Crystal & Symmetry & Functional & Remark & Result \\
\hline
Fe & Fm-3m & PBEsol & doubtful & conventional cell volume (4 atoms) 39.42 Å³; volume per atom 9.856 Å³ \\
tetragonal RbKCdO₂ & I4mm, tetragonal & PBEsol & - & unit cell volume (Z = 2) 226.4 Å³; volume per atom 22.64 Å³ \\
Ca2YNbO6 & P21/c & r²SCAN & - & conventional cell volume 261.4 Å³; number of formula units Z 2 \\
SrIrRhS6 & P312 & AM05 & - & cell volume V 181.1 Å³; number of atoms in the cell 9; volume per atom 20.13 Å³ \\
monoclinic NaHg₂F₈ & C2/m, monoclinic & r2SCAN+rVV10 & - & unit cell volume 314.4 Å³; number of formula units Z 2 \\
orthorhombic CaNiS₂ & Cmcm, orthorhombic & PBEsol & - & conventional cell volume (16 atoms) 305.7 Å³ \\
orthorhombic HfZr₂TiN₄ & Imm2, orthorhombic & PBE & - & unit cell volume (16 atoms) 182.9 Å³ \\
orthorhombic Sc₅Ga₃N₈ & Pmmm, orthorhombic & PBEsol & - & volume of the conventional unit cell 169.7 Å³; number of atoms in the cell 16 \\
monoclinic Y₈CoZn₂ & C2/m, monoclinic & r²SCAN & - & unit cell volume (Z = 2) 586.5 Å³; volume per atom 26.66 Å³ \\
orthorhombic VCu₅ & Cmmm, orthorhombic & MACE-MPA-0 (machine-learned potential) & not the ground state & volume of the unit cell (12 atoms) 150.2 Å³; volume per atom 12.52 Å³ \\
trigonal TiV₃C₂P₂ & P3m1, trigonal & r²SCAN & - & volume of the conventional unit cell 90.96 Å³; number of formula units Z 1 \\
hexagonal TaVGe & P6̄2m, hexagonal & r²SCAN & doubtful & cell volume 139.1 Å³; number of atoms in the cell 9; volume per atom 15.45 Å³ \\
WP & I41md & CHGNet 0.3.0 (machine-learned potential) & - & conventional cell volume 115.7 Å³; number of formula units Z 4 \\
trigonal MgHgZnTe₃ & P3m1, trigonal & SevenNet-l3i5 (machine-learned potential) & - & unit cell volume 161.8 Å³; number of atoms in the cell 6 \\
tetragonal ScPt₉Sb₂ & P4/mmm, tetragonal & r²SCAN & - & unit cell volume (Z = 1) 196.1 Å³ \\
CoTaTe2 & P3m1 & r2SCAN+rVV10 & - & cell volume V (Z = 1) 94.64 Å³ \\